DFT results

r2SCAN with HSE06 band edges predicts that H at an interstitial site in MgO<sub>5</sub>Zn<sub>4</sub> (#156) (in the growth that favours it most) has a formation energy with Fermi level at valence band top (charge +1) of -0.66 eV, a formation energy with Fermi level at valence band top (charge 0) of 2.02 eV and a formation energy with Fermi level at valence band top (charge -1) of 5.31 eV.

r2SCAN predicts that AcCaO<sub>6</sub>Re (#149) has a nearest neighbours (Re–O) of 1.88 Å, a nearest neighbours (Ca–O) of 2.28 Å and a nearest neighbours (Ac–O) of 2.53 Å.

HSE06+D3(BJ) gives Hf-site Ti (10-fold site) in Hf<sub>3</sub>Te<sub>2</sub> (#139) (16.7% Ti) a density of states within about 0.4 eV of the Fermi level of 0.416 states/eV per atom.

r2SCAN predicts that NaO<sub>8</sub>PdS<sub>2</sub> (#12) has a Curie Weiss temperature of -35 K.

r2SCAN predicts that Pb<sub>3</sub>S<sub>3</sub>SeSn (#160) has a formation energy of -0.61 eV per atom.

r2SCAN predicts that AlNb<sub>5</sub>W<sub>4</sub> (#123) has an interband ε2 (0.5 eV) of 103, an interband ε2 (0.75 eV) of 78, an interband ε2 (1 eV) of 62, an interband ε2 (1.25 eV) of 41, an interband ε2 (1.5 eV) of 36 and an interband ε2 (2 eV) of 28.

r2SCAN gives AlPt on amorphous ZrO2 (remark: a learned potential made the glass; this method failed a lab check: effective work function on HfO₂) an effective work function of 3.99 eV.

HSE06 + spin-orbit coupling predicts that the GaN/In<sub>0.0625</sub>Al<sub>0.1875</sub>Ga<sub>0.75</sub>N heterojunction on In<sub>0.0625</sub>Al<sub>0.9375</sub>N(0001) (remark: this method failed a lab check: barrier for holes) has a hole barrier from the first layer into the second of 0.0462 eV.

r2SCAN with HSE06 band edges predicts that S-site F in Ag<sub>2</sub>AlBS<sub>4</sub> (#82) (in the growth that favours it most) has a formation energy with Fermi level at valence band top (charge +1) of 0.17 eV, a formation energy with Fermi level at valence band top (charge -1) of 4.59 eV, a formation energy with Fermi level at valence band top (charge -2) of 7.78 eV and a formation energy with Fermi level at valence band top (charge -3) of 10.90 eV.

r2SCAN+rVV10 predicts that C7H15B10N (P-1) has an electrons per atom (filled shells, C 2p) of 2.8, a band centre from the valence band top (filled shells, C 2p) of -4.75 eV, an electrons per atom (filled shells, H 1s) of 0.8, a band centre from the valence band top (filled shells, H 1s) of -3.71 eV, an electrons per atom (filled shells, B 2p) of 2.2 and a band centre from the valence band top (filled shells, B 2p) of -3.22 eV.

r2SCAN + spin-orbit coupling gives valence-band holes in strontium lithium aluminum nitride (#2) a Seebeck coefficient at 600 K (doping 1e+18 per cm³) of 662 μV/K, a Seebeck coefficient at 600 K (doping 1e+19 per cm³) of 464 μV/K, a Seebeck coefficient at 600 K (doping 1e+20 per cm³) of 269 μV/K and a Seebeck coefficient at 600 K (doping 1e+21 per cm³) of 96 μV/K.

r2SCAN predicts that NSiTi<sub>2</sub> (#194) has a volume of 12.2 Å³ per atom.

r2SCAN gives AuBa<sub>2</sub>Sr (#63) a states at the Fermi level per eV per atom of its element (Ba 5d) of 1.08, a states at the Fermi level per eV per atom of its element (Sr 4d) of 0.70 and a states at the Fermi level per eV per atom of its element (Au 5d) of 0.035.

r2SCAN gives SrNiGa4 (Cmcm) a width of hyperbolic range of 0.00 eV and a mean interband ε2 from 800 to 2500 nm of 50.

r2SCAN+rVV10 with HSE06 band edges predicts that Mg-site Li in Mg<sub>3</sub>Se<sub>2</sub>Te (#9) (site 4a at 0.03 0.24 0.5, in the growth that favours it most) (remark: further charges may be stable) has a formation energy with Fermi level at valence band top (charge 0) of 1.02 eV and a formation energy with Fermi level at valence band top (charge -1) of 2.12 eV.

r2SCAN predicts that B<sub>5</sub>Cu<sub>3</sub>Pt<sub>9</sub> (#189) has a density of 15.89 g/cm³, an energy above competing phases of 10 meV/atom, a cohesive energy of 5.76 eV/atom and a states at Fermi level of 0.20 per eV per atom.